DFT results

[N12] tetragonal Ti2PtSiGe [I4/m]: V/N = 14.8 Å3/atom
[GGA-PBEsol] orthorhombic CaTiH5 [Imma]: D(E) averaged from about 0.4 eV below to about 0.4 eV above E_F = 0.294 states/eV per atom, degree of spin polarisation around E_F = 25.34 %, largest atomic spin magnetic moment = 0.403 μ_B
[r²SCAN+U] orthorhombic V2W2O11 [Pnma], spin polarisation off: formation energy from the elements = -2.22 eV atom⁻¹
[r²SCAN+SOC] tetragonal Ba2WS5 [I4mm] (remark: The undoped crystal's own electrons and holes change the coefficient by 10 μV/K or more up to 10¹⁸ per cm³ at 600 K and up to 10¹⁹ at 900 K, and the second set's often at heavier doping and lower temperature too. Those values hang on the gap, and on giving electrons and holes the same relaxation time. r2SCAN usually makes a gap too narrow. HSE06 gives these bands a gap of 1.20 eV): intrinsic Seebeck coefficient at 600 K = 18 uV/K, intrinsic Seebeck coefficient at 900 K = 8 uV/K